Simulation summary

- Ba₃GeAs₄ in Pnma: r2SCAN+rVV10 elastic shear modulus 23.6 GPa, Young's modulus of elasticity 58.6 GPa, Poisson's ratio ν 0.24, density 5.39 g/cc, bulk modulus of elasticity 38.0 GPa, universal elastic anisotropy (AU) 0.28
- Sr2La2CuTi3O12 in P4/mmm: r2SCAN elastic shear modulus 68.7 GPa, Young's modulus of elasticity 176 GPa, Poisson's ratio ν 0.28, density 5.60 g/cc, bulk modulus of elasticity 128 GPa, universal elastic anisotropy (AU) 0.89
- ScZn₂Ge₂ (scandium zinc germanide) in P3̄m1: r2SCAN elastic shear modulus 25 GPa, Young's modulus of elasticity 69 GPa
- Cd₂Pd₁₂Ca₂BN in P4̄m2: r2SCAN elastic shear modulus 46 GPa, Young's modulus of elasticity 124 GPa
- SrMg₅Ge₂ (strontium magnesium germanide) in Immm: r2SCAN elastic shear modulus 36.2 GPa, Young's modulus of elasticity 85.8 GPa, Poisson's ratio ν 0.19, density 3.15 g/cc, bulk modulus of elasticity 45.6 GPa, universal elastic anisotropy (AU) 0.05
- Sn₃Te₄ (tin telluride) in R3̄m: r2SCAN+rVV10 elastic shear modulus 10.2 GPa, Young's modulus of elasticity 27.7 GPa, Poisson's ratio ν 0.36, density 6.44 g/cc, bulk modulus of elasticity 31.5 GPa, universal elastic anisotropy (AU) 0.38
- CuTiO₃ (copper titanium oxide) in P1̄: r2SCAN elastic shear modulus 63.9 GPa, Young's modulus of elasticity 164 GPa, Poisson's ratio ν 0.29, density 5.03 g/cc, bulk modulus of elasticity 91.3 GPa, universal elastic anisotropy (AU) 3.2
- CrMnAlB₂ (chromium manganese aluminum boride) in Amm2: r2SCAN elastic shear modulus 166 GPa, Young's modulus of elasticity 379 GPa, Poisson's ratio ν 0.14, density 5.50 g/cc, bulk modulus of elasticity 175 GPa, universal elastic anisotropy (AU) 0.11
- C₁₀H₈ClCuN₂S in P1̄: r2SCAN+rVV10 elastic shear modulus 6.6 GPa, Young's modulus of elasticity 17.3 GPa, Poisson's ratio ν 0.31, density 1.91 g/cc, bulk modulus of elasticity 14.2 GPa, universal elastic anisotropy (AU) 3.1
- Pb4BiO4(PO4) in P-1: r2SCAN+rVV10 elastic shear modulus 28.2 GPa, Young's modulus of elasticity 72.2 GPa, Poisson's ratio ν 0.28, density 8.58 g/cc, bulk modulus of elasticity 50.2 GPa, universal elastic anisotropy (AU) 1.0
- NdRuSi (neodymium ruthenium silicide) in P4/nmm: r2SCAN+rVV10 elastic shear modulus 51 GPa, Young's modulus of elasticity 128 GPa
- Zr2Au3Al5 in Cmc21: r2SCAN+rVV10 elastic shear modulus 64 GPa, Young's modulus of elasticity 166 GPa
- SnCu₃Se₂S₂ in C2: r2SCAN elastic shear modulus 26.3 GPa, Young's modulus of elasticity 70.4 GPa, Poisson's ratio ν 0.34, density 5.33 g/cc, bulk modulus of elasticity 74.0 GPa, universal elastic anisotropy (AU) 0.94
- Mg-Al compound MgAl₄ in P3̄m1: r2SCAN+rVV10 elastic shear modulus 32 GPa, Young's modulus of elasticity 85 GPa
- Y₅InSi₂ (yttrium indium silicide) in I4/mcm: r2SCAN elastic shear modulus 41.8 GPa, Young's modulus of elasticity 102 GPa, Poisson's ratio ν 0.22, density 4.87 g/cc, bulk modulus of elasticity 60.4 GPa, universal elastic anisotropy (AU) 0.42
- Ta-Nb-Mn compound Ta₄NbMn in P4/mmm: r2SCAN elastic shear modulus 76.0 GPa, Young's modulus of elasticity 203 GPa, Poisson's ratio ν 0.34, density 14.4 g/cc, bulk modulus of elasticity 210 GPa, universal elastic anisotropy (AU) 0.05